compound & space group & functional & cell volume V (18 atoms) [Å³] \\
\hline
Cs4TiO4 & P42/nmc, no. 137 & r2SCAN & 435.6 \\